Computed values

Compound, Space group, Case, Functional, Remark, Result
CuNiAuO4, Imma, -, r2SCAN+U, -, states at Fermi level with spin-orbit coupling 0.34 per eV per atom
TlPbBr3, #62, -, LAK, doubtful: it includes the strain energy of another functional's geometry, formation energy -1.29 eV per atom
Y2Fe4SnGe3, #38, -, r2SCAN, -, largest atomic moment 2.77 μB; magnetisation 0.69 T; size of the spin polarisation at Fermi level 34 %; lead of parallel spins over the best other order 15 meV per magnetic atom
melt-quenched amorphous Zr40Cu35Al15Ni10 (at.%), -, -, r2SCAN, a learned potential made the glass, density 6.84 g/cm³
Mg2Ga2Te2S3, #164, at 300 K, r2SCAN+rVV10, -, lattice thermal conductivity within one 100 nm grain (a) 3.9 W/(m K); lattice thermal conductivity within one 100 nm grain (b) 3.9 W/(m K); lattice thermal conductivity within one 100 nm grain (c) 0.49 W/(m K)
Sn2CdS3, I4/mmm, -, r2SCAN+rVV10, -, volume 23.2 Å³ per atom
KEuSiS4, #4, -, HSE06+D3, -, magnetic moment 0.86 μB per atom
monoclinic ZrO2, P21/c, Sc on Zr's site next to Sc on Zr's site, r2SCAN, -, "lowest energy found relative to the nearest pair (charge -2, 4.56 Å apart) -0.03 eV"
MgHfPdPt, #216, -, r2SCAN, -, states at the Fermi level 0.49 per eV per atom
4H-SiC, -, "interstitial Fe (Fe_i) diffusion, q = 0, unpaired electrons: 2", r2SCAN, -, migration barrier (within the (0 0 1) plane) 2.11 eV; upper bound on the migration barrier (in all three dimensions) 2.85 eV
DyAl3C3, #194, -, r2SCAN, -, mean Bader basin volume (Dy) 14.0 Å³; mean Bader basin volume (Al) 4.5 Å³; mean Bader basin volume (C) 20.0 Å³
Cd3SeS2, #43, -, Boltzmann equation in r2SCAN+rVV10, -, "ratio of the best direction's lattice thermal conductivity to the worst's at 300 K by the Boltzmann equation in r2SCAN 1.09; lattice thermal conductivity in its worst direction at 300 K by the Boltzmann equation in r2SCAN 4.08 W/(m K); mean width of the phonons, as a share of their frequency, at 300 K by the Boltzmann equation in r2SCAN 1.76 %; mean lattice thermal conductivity at 300 K by the Boltzmann equation in r2SCAN 4.27 W/(m K)"
UTa2OS6Cl6, #2, -, r2SCAN+rVV10, -, magnetic moment 0.12 μB per atom
AgB2O4, #122, -, r2SCAN, -, "electrons per atom (filled shells, Ag 4d) 9.4; band centre from the valence band top (filled shells, Ag 4d) -3.34 eV; electrons per atom (filled shells, B 2p) 1.1; band centre from the valence band top (filled shells, B 2p) -6.66 eV; electrons per atom (filled shells, O 2p) 4.9; band centre from the valence band top (filled shells, O 2p) -4.30 eV"
AgAuSe2, #12, -, r2SCAN, -, formation energy -0.14 eV per atom
La2SnS5, #55, Sb_Sn center, r2SCAN with HSE06 band edges, -, unpaired electrons (charge +1) 0.00; unpaired electrons (charge 0) 1; unpaired electrons (charge -1) 0.00